Calculated properties

When RuGe4P4 in P1 is calculated with DFT (r2SCAN), the largest shear thickness coupling k2 is 0.2 %, the largest clamped film e31f is 0.24 C/m² and the largest harvesting figure is 0.34 GPa.

We ran DFT (r2SCAN) on Cu2BeSiSe4 in I-42m and found that its largest shear thickness coupling k2 is 0.6 %, its largest clamped film e31f is 0.16 C/m² and its largest harvesting figure is 0.3 GPa.